Calculated properties

* Pd10Au2In3Bi (space group Pmmm, no. 47): r²SCAN cell volume V (16 atoms) 266.9 Å³, volume per atom 16.68 Å³
* CdAt2 (space group P-3m1, no. 164): rev-vdW-DF2 cell volume V (Z = 1) 116.3 Å³
* CaMnSi (space group P4/nmm): r²SCAN cell volume V 124.4 Å³, number of formula units Z 2
* ScNiPt2 (space group I4/mmm, no. 139): r²SCAN cell volume V 120.3 Å³, number of formula units Z 2
* barium zirconium borate (space group R-3, no. 148): PBE cell volume V (hexagonal axes) 405.0 Å³, number of formula units Z 3
* hexagonal MnPtGa: r2SCAN0 cell volume V (Z = 2) 92.16 Å³
* YPt3 (space group P63/mmc): r²SCAN cell volume V 276.6 Å³, number of formula units Z 4, volume per atom 17.29 Å³
* Hf3O3N2 (space group Cmcm, no. 63): r²SCAN cell volume V (32 atoms) 446.4 Å³